Simulation summary

## MnCr2VTe6 (space group P-31m), (2-1-11) surface
r2SCAN meta-GGA results
work function: 5.01 eV

## CoPd2O6 (cobalt palladium oxide) (space group P-31m)
r2SCAN+U+rVV10 results
bulk over shear modulus: 1.59
longitudinal sound speed: 4.86 km/s
transverse sound speed: 2.84 km/s
mean sound speed: 3.15 km/s
Debye temperature: 425 K
minimum lattice thermal conductivity: 1.2 W/(m K)

## Y6GaTe5 (yttrium gallium telluride) (space group C2/m), (010) facet, thickness t = 19.2 Å
HSE06 hybrid DFT results
density of states within about 0.2 eV of the Fermi level: 0.443 states/eV per atom

## SnGe2C3Si2 (space group P1), (001) in-plane biaxial strain of +1.2%
HSE06 hybrid DFT results
calculated smallest direct gap: 0.571 eV
energy relative to the unstrained cell: 3.430 meV/atom
mean in-plane stress, positive in tension: 3.220 GPa

## LaSe2F (space group Imma)
r2SCAN meta-GGA results
plasma frequency: 4.10 eV
rms Fermi velocity: 12.1 ×10⁵ m/s
resistivity times mean free path: 35.7 ×10⁻¹⁶ Ω m²
lowest plasma frequency: 0.26 eV
highest plasma frequency: 5.59 eV
resistivity times mean free path along best axis: 20.5 ×10⁻¹⁶ Ω m²

## TaWAl2 intermetallic (space group Pm)
r2SCAN meta-GGA results
elastic constant (C46): -32.0 GPa

## LiTiSn2O6 (lithium titanium tin oxide) (space group I4/m)
MS2 results
density of states within about 0.2 eV of the Fermi level: 0.236 states/eV per atom

## LaAsTe(100) (Pnma) with a platinum ditelluride (0001) (P-3m1) overlayer
r2SCAN+rVV10 results
remark: this method failed a lab check: work of separation
work of separation: 0.643 J/m²

## AsSe2 (space group C2/m), conduction electrons
r2SCAN with spin–orbit coupling results
remark: The undoped crystal's own electrons and holes change the coefficient by 10 μV/K or more up to 10¹⁹ per cm³ at 900 K, and the second set's often at heavier doping and lower temperature too. Those values hang on the gap, and on giving electrons and holes the same relaxation time. r2SCAN usually makes a gap too narrow. HSE06 gives these bands a gap of 1.06 eV
Seebeck coefficient at 300 K (doping 1e+18 per cm³): -511 μV/K
Seebeck coefficient at 300 K (doping 1e+19 per cm³): -317 μV/K
Seebeck coefficient at 300 K (doping 1e+20 per cm³): -146 μV/K
Seebeck coefficient at 300 K (doping 1e+21 per cm³): -40 μV/K

## CdSbP (space group P4122), temperature: 300
r2SCAN meta-GGA results
lattice thermal conductivity in its best direction at 300 K by the Boltzmann equation in r2SCAN: 3.30 W/(m K)
mean lattice thermal conductivity with one isotope of each element at 300 K by the Boltzmann equation in r2SCAN: 2.26 W/(m K)
share of the heat-carrying phonons' scattering that is by four-phonon collisions at 300 K by the Boltzmann equation in r2SCAN: 11.7 %
free path beyond which half of the heat is carried at 300 K by the Boltzmann equation in r2SCAN: 92.0 nm
lattice thermal conductivity along a at 300 K by the Boltzmann equation in r2SCAN: 1.72 W/(m K)
lattice thermal conductivity along b at 300 K by the Boltzmann equation in r2SCAN: 1.72 W/(m K)

## RhGeTe (space group Pbca), As on Te's site, in the growth that favours it most
r2SCAN with HSE06 band edges results
formation energy with Fermi level at valence band top (charge 0): 0.97 eV
formation energy with Fermi level at valence band top (charge -1): 0.99 eV

## Ti2Co2Zn (space group P4/mbm)
r2SCAN meta-GGA results
elastic constant (C11): 217 GPa
elastic constant (C12): 124 GPa
elastic constant (C13): 98.8 GPa
elastic constant (C33): 206 GPa
elastic constant (C44): 52.9 GPa
elastic constant (C66): 72.3 GPa

## Im-3m Nb(110) on Cc Cu2SiSe3(010)
r2SCAN+rVV10 results
shortest distance across: 2.48 Å
interface dipole: -0.06 eV

## LaCu3Te3 (lanthanum copper telluride) (space group R-3)
r2SCAN+rVV10 and r2SCAN results
strongest infrared line: 134 cm-1
strongest infrared line's intensity: 367 km/mol
total infrared intensity: 928 km/mol
highest polar longitudinal frequency: 183 cm-1

## BaNi6Al12 intermetallic (space group R-3m)
r2SCAN meta-GGA results
absorption of a small sphere in water (400 to 700 nm): 13 μm²/μm³
absorption of a small sphere in water (700 to 1350 nm): 4.5 μm²/μm³

## CdMg3S4 (cadmium magnesium sulfide) (space group R3m), pressure: 0.5 GPa
HSE12 results
volume: 23.1 Å³/atom

## C20H12FeN8Pt (space group P-1), conduction electrons
HSE06 with spin–orbit coupling results
remark: The electrons are so heavy that they may hop rather than move in bands, which the calculation assumes
Seebeck coefficient at 900 K (doping 1e+18 per cm³): -740 μV/K
Seebeck coefficient at 900 K (doping 1e+19 per cm³): -542 μV/K
Seebeck coefficient at 900 K (doping 1e+20 per cm³): -342 μV/K
Seebeck coefficient at 900 K (doping 1e+21 per cm³): -128 μV/K

## Ti3Cu (space group P4/mmm)
r2SCAN meta-GGA results
electrons per atom (filled shells, Ti 3d): 3.0
band centre from the Fermi level (filled shells, Ti 3d): -1.26 eV
electrons per atom (filled shells, Cu 3d): 9.7
band centre from the Fermi level (filled shells, Cu 3d): -3.54 eV

## ZrFe2Sn intermetallic (space group Fm-3m)
DFT (PBEsol) results
remark: doubtful: two programs disagree under PBEsol
reflectance at 589 nm: 45.32 %
extinction coefficient at 589 nm: 2.249

## Ti3GeC2 (space group P63/mmc)
r2SCAN meta-GGA results
density: 5.42 g/cm³
energy above competing phases: -9 meV/atom
cohesive energy: 6.47 eV/atom
states at Fermi level: 0.33 per eV per atom
experimental value: density = 5.6 g/cm³ (312 MAX phase)

## CaPdBi intermetallic (space group Pnma)
r2SCAN meta-GGA results
net moment: 0.00 μB/atom

## LaAs2P (space group Pm)
r2SCAN meta-GGA results
nearest neighbours (As–P): 2.29 Å
nearest neighbours (As–As): 2.56 Å
nearest neighbours (La–P): 2.98 Å

## Ta2Nb3Bi intermetallic (space group Amm2)
DFT (PBEsol) results
energy of formation: 0.11 eV/atom

## BaRhAl6 intermetallic (space group P4/mmm)
r2SCAN meta-GGA results
wavelength (dip in reflectance): 530 nm
reflectance (dip in reflectance): 47 %

## CsNaHfO3 (cesium sodium hafnium oxide) (space group Cmcm)
r2SCAN meta-GGA results
rms displacement at 298 K (Hf, a): 0.085 Å
rms displacement at 298 K (Hf, b): 0.084 Å
rms displacement at 298 K (Hf, c): 0.070 Å
rms displacement at 298 K (O, a): 0.103 Å
rms displacement at 298 K (O, b): 0.120 Å
rms displacement at 298 K (O, c): 0.098 Å

## Ba2PuS6 (barium plutonium sulfide) (space group P42/nmc)
r2SCAN+rVV10 shifted to the HSE06 gap results
refractive index at long wavelengths: 2.52
electronic permittivity: 6.36
refractive index at 589 nm: 2.85
birefringence at long wavelengths: 0.042
birefringence at 589 nm: 0.039
onset of direct absorption at 1 per μm: 1.64 eV

## AgHg2GaTe4 (silver mercury gallium telluride) (space group I-42m)
DFT (PBEsol) results
energy of formation: -0.18 eV/atom

## In4AlAs5 (indium aluminum arsenide) (space group I-4m2)
DFT (PBEsol) results
elastic constant C44: 37.10 GPa
Poisson's ratio (Hill average): 0.292
Vickers hardness (empirical estimate): 4.253 GPa
longitudinal speed of sound in a polycrystal: 4.260 km/s
transverse speed of sound in a polycrystal: 2.310 km/s
elastic Debye temperature: 255.5 K

## Ca2Ni3Ge (calcium nickel germanide) (space group P63/mmc)
r2SCAN meta-GGA results
energy of formation: -0.30 eV/atom

## TiIrPdZn (space group I-4m2)
r2SCAN meta-GGA results
colour CIELAB (L*): 78
colour CIELAB (a*): 0.00
colour CIELAB (b*): 0.00
colour CIELAB (C*): 0.00

## half-Heusler BiNiTm, (100) facet, TmBi-terminated, with Ni beneath, from the bulk band edges
r2SCAN meta-GGA results
remark: 4f levels left out
surface electron affinity: 3.12 eV

## LaCo6Zn6 (space group Immm)
r2SCAN meta-GGA results
log moment slope with log volume: 0.76
hydrostatic bulk modulus: 117 GPa